Calculated properties

GFN1-xTB (tight binding) run on spinel ZnTi2O4, ε_biax = -1% in the (111) plane finished: average volume per atom = 10.0 A^3/atom
DFT (r2SCAN) run on tetragonal Sc5Zr4Zn [P4/mmm] finished: minimum scandium–zinc bond distance d_min = 2.90 Å, minimum scandium–zirconium bond distance d_min = 3.20 Å, nearest-neighbour Sc–Sc distance = 3.22 Å
DFT (r2SCAN) run on triclinic TlAsClF3 [P-1] finished: electron effective mass me* at 24° to [10−1] = 0.61 m₀, electron effective mass me* at 3° to [111] = 0.93 m₀, electron effective mass me* at 12° to [1−10] = 1.7 m₀
r²SCAN+rVV10 run on C10H18I2O4Sn [C2/c] finished: energy spacing of the two uppermost valence bands = 0.09 eV